First-principles data

HSE06 hybrid DFT run on SnBr2 (stannous bromide) [P-3m1], sheet, 4 layers finished: surface electron affinity = 4.08 eV
r2SCAN+rVV10 run on GaHfOx glass (Ga:Hf = 94:6) (remark: a learned potential made the glass; this method failed its lab check; its conductivities tend to be low) finished: Allen-Feldman thermal conductivity at 300 K = 0.903 W/(m K), thermal diffusivity at 300 K = 0.346 mm²/s